DFT results

## Ag₂CdGeSe₂Te₂ [#5], vacancy on the Se sublattice, at the chemical potential limit most favorable to the defect
r2SCAN+rVV10 with HSE06 band edges results
formation energy with Fermi level at valence band top (charge 0): 1.49 eV

## cadmium germanium nitride [#33], Cd on the Ge site, chemical potential limit: equilibrium with host decomposition phases
r2SCAN with HSE06 band edges results
remark: further charges may be stable
formation energy with Fermi level at valence band top (charge -1): 6.44 eV
formation energy with Fermi level at valence band top (charge -2): 8.24 eV

## SiS2 [P21/c], As on Si's site, in the growth that favours it most
r2SCAN+rVV10 with HSE06 band edges results
formation energy with Fermi level at valence band top (charge +1): -0.61 eV
formation energy with Fermi level at valence band top (charge 0): 1.08 eV
formation energy with Fermi level at valence band top (charge -1): 3.20 eV

## AlIn₃P₄ [#215], native P interstitial, at the chemical potential limit most favorable to the defect
r2SCAN with HSE06 band edges results
formation energy with Fermi level at valence band top (charge -1): 4.41 eV

## Hf₂N₂O [#1], interstitial H, at the chemical potential limit most favorable to the defect
r2SCAN with HSE06 band edges results
formation energy with Fermi level at valence band top (charge +1): -1.11 eV
formation energy with Fermi level at valence band top (charge -1): 3.36 eV

## BCuHg₂S₄ [#82], vacancy on the B sublattice, at the chemical potential limit most favorable to the defect
r2SCAN with HSE06 band edges results
formation energy with Fermi level at valence band top (charge +3): 1.75 eV
formation energy with Fermi level at valence band top (charge +1): 1.76 eV
formation energy with Fermi level at valence band top (charge -1): 2.84 eV
formation energy with Fermi level at valence band top (charge -3): 4.65 eV

## Sr3Al2P4 [C2/c], interstitial P, in the growth that favours it most
r2SCAN with HSE06 band edges results
formation energy with Fermi level at valence band top (charge +1): 0.93 eV
formation energy with Fermi level at valence band top (charge 0): 1.45 eV
formation energy with Fermi level at valence band top (charge -1): 2.40 eV

## Mg₂Sb₂Sr [#164], native Sb interstitial, at the chemical potential limit most favorable to the defect
r2SCAN+rVV10 with HSE06 band edges results
remark: further charges may be stable
formation energy with Fermi level at valence band top (charge -3): 7.43 eV

## CuIn₃P₂Te₂ [#115], Nd-for-In substitution, 2f (0.5, 0.5, 0.26), growth limit minimizing the defect's ΔHf
r2SCAN+rVV10 with HSE06 band edges results
formation energy with Fermi level at valence band top (charge 0): 1.77 eV

## Cu₂HgSe₂SnTe₂ [#5], La-for-Hg substitution, at the chemical potential limit most favorable to the defect
r2SCAN+rVV10 with HSE06 band edges results
formation energy with Fermi level at valence band top (charge +1): 1.54 eV
formation energy with Fermi level at valence band top (charge 0): 1.91 eV

## hafnium(IV) sulfide [#227], native S interstitial, at the chemical potential limit most favorable to the defect
r2SCAN with HSE06 band edges results
remark: further charges may be stable
formation energy with Fermi level at valence band top (charge 0): 1.11 eV

## BaIn2O4 [P21/m], interstitial H, in the growth that favours it most
r2SCAN with HSE06 band edges results
formation energy with Fermi level at valence band top (charge +1): -1.88 eV
formation energy with Fermi level at valence band top (charge -1): 5.12 eV

## CuNdS₂ [#14], Cl-for-S substitution, Wyckoff position 4e (0.09, 0.73, 0.5), at the chemical potential limit most favorable to the defect
r2SCAN with HSE06 band edges results
formation energy with Fermi level at valence band top (charge +1): -0.23 eV
formation energy with Fermi level at valence band top (charge 0): 1.82 eV

## BaHfSi3O9 [P-6c2], K on Ba's site, in the growth that favours it most
r2SCAN with HSE06 band edges results
remark: further charges may be stable
formation energy with Fermi level at valence band top (charge 0): 1.72 eV
formation energy with Fermi level at valence band top (charge -1): 3.04 eV

## O1-NiO2 [P-3m1], V on Ni's site, in equilibrium with the phases into which the crystal would decompose
r2SCAN+rVV10 with HSE06 band edges results
remark: further charges may be stable
formation energy with Fermi level at valence band top (charge +1): 0.19 eV
formation energy with Fermi level at valence band top (charge 0): 1.82 eV

## GeSc₂Se₄ [#227], As-for-Ge substitution, at the chemical potential limit most favorable to the defect
r2SCAN+rVV10 with HSE06 band edges results
remark: further charges may be stable
formation energy with Fermi level at valence band top (charge +1): 0.47 eV
formation energy with Fermi level at valence band top (charge 0): 0.81 eV
formation energy with Fermi level at valence band top (charge -1): 1.05 eV

## Ga4TiO8 [C2/m], Ni on Ga's site, site 4i at 0.24 0 0.64, in the growth that favours it most
r2SCAN with HSE06 band edges results
remark: further charges may be stable
formation energy with Fermi level at valence band top (charge 0): 0.99 eV
formation energy with Fermi level at valence band top (charge -1): 3.03 eV

## rutile tin(IV) oxide, Sb-for-Sn substitution, at the chemical potential limit most favorable to the defect
r2SCAN with HSE06 band edges results
remark: further charges may be stable
formation energy with Fermi level at valence band top (charge +1): -2.94 eV

## BaZn(CO3)F2 [P63/m], F on O's site, in the growth that favours it most
r2SCAN with HSE06 band edges results
remark: further charges may be stable
formation energy with Fermi level at valence band top (charge +1): -1.57 eV
formation energy with Fermi level at valence band top (charge 0): 2.97 eV
formation energy with Fermi level at valence band top (charge -1): 6.65 eV

## sinnerite (As₄Cu₆S₉), vacancy on the Cu sublattice, 1a (0, 0, 0), allowed μi giving the lowest defect ΔHf
r2SCAN with HSE06 band edges results
formation energy with Fermi level at valence band top (charge 0): 0.51 eV
formation energy with Fermi level at valence band top (charge -1): 0.54 eV

## LiZn(CO₃)(OH) [#31], native Zn interstitial, at the chemical potential limit most favorable to the defect
r2SCAN with HSE06 band edges results
remark: further charges may be stable
formation energy with Fermi level at valence band top (charge 0): 4.36 eV
formation energy with Fermi level at valence band top (charge -1): 9.50 eV
formation energy with Fermi level at valence band top (charge -2): 14.59 eV